- cubic lanthanum rhodium nickel antimonide (La4RhNi6Sb6) [Im-3m]: DFT (PBE) magnetic moment per formula unit 0.00 μB
- rhombohedral titanium niobium oxide (TiNbO4) [R-3m]: DFT (PBE) (remark: another spin order may be lower) magnetic moment per formula unit 1.00 μB
- monoclinic hafnium nitride (Hf6N5) [C2/m]: r2SCAN+rVV10 magnetic moment per formula unit 0.00 μB
- LaWBO6 [P21]: DFT (r2SCAN) magnetic moment per formula unit 0.00 μB
- tetragonal barium aluminum telluride (BaAl2Te4) [P4/nbm]: r2SCAN+rVV10 magnetic moment per formula unit 0.00 μB
- monoclinic B3In2O9Y [C2/c]: hybrid DFT (HSE06) magnetic moment per formula unit 0.00 μB
- monoclinic Cl4Cr2O2Zn [Cm]: r2SCAN+rVV10 (remark: the magnetic order is undecided) magnetic moment per formula unit 6.00 μB
- triclinic yttrium cobalt oxide (Y5Co2O12) [P1]: r2SCAN+U magnetic moment per formula unit 0.00 μB
- In2AlAs3 [I-4m2]: r2SCAN+rVV10 magnetic moment per formula unit 0.00 μB
- trigonal CrF6GeIn [P3]: TPSSh (remark: another spin order may be lower) magnetic moment per formula unit 3.00 μB
- monoclinic P2Se6Sn2 [P21/c]: r2SCAN+rVV10 magnetic moment per formula unit 0.00 μB
- szomolnokite (FeSO4·H2O) [C2/c]: r2SCAN+U magnetic moment per formula unit 0.00 μB
- trigonal copper iron iridium oxide (CuFeIrO6) [P-31c]: r2SCAN+U magnetic moment per formula unit 5.74 μB
- T2-Ta5SiB2 [I4/mcm]: DFT (PBE) magnetic moment per formula unit 0.00 μB
- tetragonal barium iron iridium phosphide (BaFeIrP2) [I-4m2]: DFT (r2SCAN) magnetic moment per formula unit 0.00 μB
- hexagonal BFe3Si2Ti3 [P-62m]: DFT (PBE) magnetic moment per formula unit 0.00 μB